Calculated properties

Task: estimate the r2SCAN result for orthorhombic LaRhSe3 (No. 62).
Answer: stiffness matrix element C44 43.2 GPa, stiffness matrix element C55 36.9 GPa and stiffness matrix element C66 57.1 GPa